Simulation summary

Q: What does HSE06 give for ordered CuIn0.5Al0.5SSe [#1] (at 4.5 GPa)?
A: The longest distance from Al to its first shell of neighbours is 2.367 Å and the change in volume is -5.345 %.